crystal & symmetry & theory & result \\
\hline
rock-salt YS & Fm-3m & LDA & conventional cell volume (8 atoms) 158.4 Å³; volume per atom 19.80 Å³ \\
Be2Si2BiSb3 & C2 & HISS+SOC & volume of the unit cell 395.0 Å³; number of atoms in the cell 16 \\
monoclinic ZnPdGa₂Te₅ & #4 & r2SCAN+rVV10 & volume of the conventional unit cell 531.9 Å³; number of formula units Z 2; volume per atom 29.55 Å³ \\
ScGaS$_3$ & Cmc2$_1$, No. 36 & r2SCAN+rVV10 & cell volume V (Z = 4) 434.4 Å³ \\
Y$_2$InGaO$_6$ & P$\bar{6}$m2, No. 187 & MACE-MPA-0 (machine-learned potential) & cell volume V 137.3 Å³; number of atoms in the cell 10 \\
LiAg$_2$Al$_2$ & P4/nmm, No. 129 & PBEsol & unit cell volume (Z = 2) 184.6 Å³ \\
SrAgIn$_3$ & I4mm, No. 107 & r2SCAN & volume of the conventional unit cell (10 atoms) 267.3 Å³ \\
SrNi$_2$C$_2$ & Amm2, No. 38 & r2SCAN & unit-cell volume (20 atoms) 263.6 Å³ \\